Calculated properties

With r2SCAN+rVV10, we obtain for recoil-free γ-ray resonance absorption by iridium-193 in IrS<sub>4</sub> (space group P2<sub>1</sub>/c, monoclinic) an Ir Mössbauer shift δ (w.r.t. Ir metal) of -0.35 mm/s.

Calculations on the (111) surface of TmPd6Bi (space group Fm-3m) (sites: 2) with RPA, on RPBE's structures yield an adsorption energy ΔE<sub>ads</sub> of H at the random-phase approximation (RPA) level of -0.57 eV, an E<sub>ads</sub>^RPA(CO) of -1.11 eV and an E<sub>ads</sub>(H) − E<sub>ads</sub>(CO) (RPA) of 0.54 eV.

Calculations on the (01-12) surface of TiSnS<sub>2</sub> (space group R-3m, rhombohedral) with r²SCAN yield a surface energy per unit area of 0.4 J/m^2.

Calculations on KBi<sub>4</sub>Cu<sub>3</sub>W<sub>8</sub>O<sub>32</sub> (space group P-1, triclinic) with HSE yield an E<sub>form</sub> of -1.8 eV/atom.

Calculations on Sr<sub>4</sub>Bi<sub>6</sub>O<sub>19</sub> (space group I23, cubic) with r²SCAN yield an α<sub>e</sub> of 1.66, an electron-polaron binding energy E<sub>b</sub> of 81 meV, an electron polaron mass of 0.52 m_0, a Fröhlich polaron coupling constant for holes of 13.3 and a mean LO phonon frequency ω<sub>LO</sub> of 48 meV.

Calculations on YPd<sub>2</sub>F<sub>8</sub> (space group C2/m, monoclinic) with r²SCAN yield a shear elastic modulus of 17.2 GPa, a Young's modulus of elasticity of 45.2 GPa, a Poisson ratio (ν) of 0.32, a ρ<sub>calc</sub> of 4.72 g/cm^3, a bulk modulus −V(∂P/∂V) of 31.6 GPa and an A^U of 4.4.

Calculations on CrIr<sub>3</sub> (space group Pm-3m, cubic) with MACE-MPA-0 (machine-learned potential) yield a minimum optical phonon frequency ω<sub>min</sub> at the Γ point (imaginary modes negative) of 115.7 cm⁻¹.

Calculations on Y<sub>2</sub>RuIrGe<sub>2</sub> (space group Pmc2<sub>1</sub>, orthorhombic) with r²SCAN yield an elastic modulus c<sub>11</sub> of 218 GPa, an elastic modulus c<sub>12</sub> of 134 GPa, an elastic modulus c<sub>13</sub> of 72.7 GPa, an elastic modulus c<sub>22</sub> of 189 GPa, an elastic modulus c<sub>23</sub> of 96.9 GPa and an elastic modulus c<sub>33</sub> of 224 GPa.

Calculations on RbLiAc2S4 (space group Cmcm) with HSE yield a theoretical electronic band gap of 3.1 eV.

Calculations on BaAgBi (space group P6<sub>3</sub>/mmc, hexagonal) with r2SCAN+rVV10 yield an interband ε<sub>2</sub> at 3 eV of 9.9 and an interband ε<sub>2</sub> at 5 eV of 5.7.

Calculations on Pm on Ba's site in Ba3V2O8 (space group R-3m) (site 6c at 0 0 0.21) with HSE (remark: 4f levels left out) yield an E(+/0) - E<sub>VBM</sub> of 4.09 eV, an E<sub>CBM</sub> - E(+/0) of 1.30 eV, an E(0/−) - E<sub>VBM</sub> of 4.97 eV and an E<sub>CBM</sub> - E(0/−) of 0.41 eV.

Calculations on La<sub>2</sub>N<sub>2</sub>Se (space group C2/c, monoclinic) (at 600 K) with r²SCAN yield a 50% thermal conductivity accumulation frequency of 55 cm⁻¹ and a 90% thermal conductivity accumulation frequency of 205 cm⁻¹.

With r2SCAN + SOC, we obtain for negative charge carriers (e⁻) in Ga<sub>3</sub>AlP<sub>4</sub> (space group P-43m, cubic) a maximum power factor per unit relaxation time (PF/τ) at 300 K of 13 ×10¹⁰ W/(m K² s), a maximum power factor per unit relaxation time (PF/τ) at 600 K of 50 ×10¹⁰ W/(m K² s) and a maximum power factor per unit relaxation time (PF/τ) at 900 K of 100 ×10¹⁰ W/(m K² s).

Calculations on the (100) surface of Ca<sub>3</sub>Hf<sub>2</sub>TaN<sub>6</sub> (space group C2/m, monoclinic) (13.9 Å film) with r²SCAN yield a ⟨d<sub>NN</sub>⟩ of 2.210 Å, a slab thickness between the outermost nuclei of 11.82 Å and a closest atom–atom distance of 2.067 Å.

Calculations on Fe<sub>6</sub>O<sub>5</sub>F<sub>7</sub> (space group C2, monoclinic) with r2SCAN + SOC yield a magnetocrystalline anisotropy coefficient of 0.37 MJ/m³ and an E<sub>MCA</sub> of 0.078 meV per magnetic atom.

Calculations on amorphous Fe52Co30Hf18 with r²SCAN (remark: a learned potential made the glass) yield a density d of 9.90 g/cm^3.